With r²SCAN+rVV10, we obtain for orthorhombic potassium calcium trichloride a cell volume V of 557.2 Å³ and a number of atoms in the cell of 20.

With PET-OMat-S+D3(BJ) (machine-learned potential), we obtain for ScIn3N4 in Cm, #8 a cell volume V of 246.0 Å³, a number of formula units Z of 2 and a volume per atom of 15.37 Å³.

Calculations on VCo2Sn in Fm-3m with PBEsol yield a cell volume V of 209.1 Å³ and a number of atoms in the cell of 16.

Calculations on LaInSn2 in P4/mmm with r2SCAN yield a cell volume V of 109.9 Å³ and a number of formula units Z of 1.